DFT results

The (100) facet of orthorhombic Sr2Si (Pnma) (Sr termination above Sr and 2 Si, from the bulk band edges) was studied in r²SCAN, where its surface ionization energy equals 2.23 eV.
Within r2SCAN+rVV10 shifted to the HSE06 gap, NaAcPo2 (R-3m) is found to have a calculated onset above band gap of 0.46 eV, an onset of direct absorption at 10 per μm of 2.52 eV, a direct absorption at 589 nm of 0.00 per μm and an efficiency of an ideal solar cell 0.5 μm thick by direct absorption of 11.8 %.